r²SCAN gives silver indium fluoride (AgInF4) (C2/c) a unit cell volume (24 atoms) of 346.6 Å³ and a volume per atom of 14.44 Å³.
r²SCAN gives potassium palladium selenide (K2PdSe2) (Immm) a volume of the unit cell (10 atoms) of 271.3 Å³ and a volume per atom of 27.13 Å³.
r²SCAN gives ZrPd2Zn intermetallic (P63/mmc) a unit cell volume of 135.9 Å³ and a number of atoms in the cell of 8.
r²SCAN predicts that tetragonal erbium phosphate has a volume of the conventional unit cell of 278.9 Å³, a number of atoms in the cell of 24 and a volume per atom of 11.62 Å³.
r²SCAN+rVV10 predicts that RuPtNiAl3 (P4mm) has a unit cell volume of 78.24 Å³ and a number of formula units Z of 1.
SevenNet-0 (machine-learned potential) predicts that ThCr2Si2-type SmCo2P2 has a unit cell volume of 144.5 Å³ and a number of formula units Z of 2.
DFT-LDA predicts that magnesium ditelluride (MgTe2) (Pnnm) has a conventional cell volume of 172.5 Å³ and a number of atoms in the cell of 6.
r²SCAN gives magnesium cadmium mercury selenide (MgCd2Hg3Se6) (P3m1) a volume of the unit cell of 345.9 Å³ and a number of atoms in the cell of 12.
r²SCAN gives half-Heusler TaFeSb (F-43m) a unit cell volume of 207.2 Å³ and a number of formula units Z of 4.
DFT-LDA predicts that VTi3C4 (I4/mmm) has a unit-cell volume of 150.6 Å³ and a number of formula units Z of 2.
r²SCAN predicts that BaMgPH (P4/nmm) has a cell volume (8 atoms) of 176.8 Å³.
r²SCAN predicts that Ca7CoPt24O48 (Cmmm) has a cell volume (160 atoms) of 1885 Å³ and a volume per atom of 11.78 Å³.
GGA-PBE predicts that Cs12S5F2 (Cmmm) has a conventional cell volume (38 atoms) of 1644 Å³.
r²SCAN predicts that Sc6As2S (C2/m) has a cell volume V (Z = 2) of 366.4 Å³.
r²SCAN gives beryllium copper aluminum sulfide (Be2CuAlS4) (I-42m) a cell volume of 261.6 Å³ and a number of atoms in the cell of 16.
AM05 gives V2Si3Ge (Amm2) a cell volume V (12 atoms) of 154.8 Å³.
GGA-PBEsol predicts that cadmium zinc selenide (CdZn5Se6) (P3m1) has a volume of the unit cell (12 atoms) of 279.2 Å³ and a volume per atom of 23.26 Å³.
r²SCAN predicts that Th2CuAu3 intermetallic (P6/mmm) has a cell volume (Z = 2) of 264.8 Å³.
SevenNet-0 (machine-learned potential) predicts that orthorhombic zinc silicon nitride has a cell volume (Z = 4) of 169.4 Å³.
r²SCAN gives wurtzite GaAs (P63mc) a unit cell volume (Z = 2) of 91.03 Å³.
GGA-PBEsol predicts that zinc-blende aluminum phosphide has a unit cell volume (Z = 4) of 163.8 Å³.
GGA-PBEsol predicts that Ba2ZnPAs (P21/m) has a cell volume of 302.9 Å³ and a number of formula units Z of 2.
MS0 gives LiO8 (F222) a unit-cell volume (36 atoms) of 367.2 Å³.
r²SCAN predicts that scandium indium carbide (Sc4In2C) (I4/mmm) has a volume of the conventional unit cell (Z = 2) of 300.7 Å³.
r²SCAN+rVV10 predicts that BaAgSF (P4/nmm) has a conventional cell volume (Z = 2) of 165.4 Å³.
GGA-PBE gives lithium metasilicate (Li2SiO3) (Cmc21) a unit cell volume (24 atoms) of 242.7 Å³ and a volume per atom of 10.11 Å³.
rigid-ion Morse (force field) predicts that Ca2Ge3O8 (C2/m) has a unit cell volume of 307.6 Å³ and a number of atoms in the cell of 26.
GGA-PBE gives GeSi2O6 (C222) a cell volume of 268.2 Å³ and a number of formula units Z of 2.
vdW-DF2 predicts that YInSnMoS8 (I-4m2) has a unit cell volume (24 atoms) of 682.7 Å³ and a volume per atom of 28.44 Å³.
rev-vdW-DF2 gives Ge2InGaTe5 (P3m1) a cell volume V of 254.6 Å³ and a number of formula units Z of 1.
HSE gives akimotoite (magnesium metasilicate) (R-3) a unit cell volume (hexagonal axes, 30 atoms) of 261.8 Å³.
HSEsol gives barium strontium magnesium hydride (BaSrMgH6) (P3m1) a unit cell volume of 114.1 Å³ and a number of formula units Z of 1.